Simulation summary

Crystal & Symmetry & Method & Result \\
\hline
Ti$_3$O & P-31c & DFT (r2SCAN) & reflectivity at 450 nm 54 %; reflectivity at 550 nm 54 %; reflectivity at 633 nm 56 %; reflectivity at 650 nm 57 % \\
Ti$_4$Ta$_4$W$_3$ & C2/m & DFT (r2SCAN) & atomic volume 17.0 Å^3/atom \\
Sc$_4$GeSbSe$_2$ & P2/m & DFT (r2SCAN) & C$_{abs}$/V of a small sphere in water (400–700 nm) 16 μm²/μm³; C$_{abs}$/V of a small sphere in water (700–1350 nm) 6.0 μm²/μm³ \\
MgTi$_2$O$_5$(001) [Cmcm] on top of PbS(111) [Fm-3m] & - & r2SCAN+rVV10 with HSE06 band edges & valence band offset E$_v$(MgTi$_2$O$_5$) − E$_v$(PbS) -2.61 eV \\